Calculated properties

monoclinic F1 Fe1 O3 Te1 (#14), at 600 K by r2SCAN+U → cubic forces at classical thermal displacements percent of harmonic 22, four phonon percent of heat carrying phonons scattering 10, tunnelling percent of conductivity 21
beta-GaO(OH), at 600 K by DFT (r2SCAN) → cubic forces at classical thermal displacements percent of harmonic 22, four phonon percent of heat carrying phonons scattering 9, tunnelling percent of conductivity 8
rhombohedral I6 K2 O18 Zr1 (#148), at 600 K by DFT (r2SCAN) → cubic forces at classical thermal displacements percent of harmonic 22, four phonon percent of heat carrying phonons scattering 19, tunnelling percent of conductivity 57
rhombohedral In1 O6 Sb1 Zn2 (#146), at 600 K by DFT (r2SCAN) → cubic forces at classical thermal displacements percent of harmonic 21, four phonon percent of heat carrying phonons scattering 21, tunnelling percent of conductivity 24
orthorhombic As1 O5 Sb1 (#19), at 300 K by DFT (r2SCAN) → cubic forces at classical thermal displacements percent of harmonic 14, four phonon percent of heat carrying phonons scattering 10, tunnelling percent of conductivity 4
perovskite TbRhO₃, at 600 K by DFT (r2SCAN) → cubic forces at classical thermal displacements percent of harmonic 22, four phonon percent of heat carrying phonons scattering 29, tunnelling percent of conductivity 18
Mn2PS6 (P-31m), at 600 K by r2SCAN+rVV10 → cubic forces at classical thermal displacements percent of harmonic 21, four phonon percent of heat carrying phonons scattering 10, tunnelling percent of conductivity 2
2H-YCuO₂, at 600 K by DFT (r2SCAN) → cubic forces at classical thermal displacements percent of harmonic 27, four phonon percent of heat carrying phonons scattering 24, tunnelling percent of conductivity 2
Rb2LiLa(BO3)2 (P21/c), at 300 K by DFT (r2SCAN) → cubic forces at classical thermal displacements percent of harmonic 16
orthorhombic Ag1 O9 P3 (#20), at 300 K by DFT (r2SCAN) → cubic forces at classical thermal displacements percent of harmonic 15, tunnelling percent of conductivity 26
tetragonal Fe1 Mg30 O32 Zn1 (#123), at 600 K by r2SCAN+U → cubic forces at classical thermal displacements percent of harmonic 18, four phonon percent of heat carrying phonons scattering 8
monoclinic Al1 O4 Ta1 (#12), at 600 K by DFT (r2SCAN) → cubic forces at classical thermal displacements percent of harmonic 17, four phonon percent of heat carrying phonons scattering 7, tunnelling percent of conductivity 7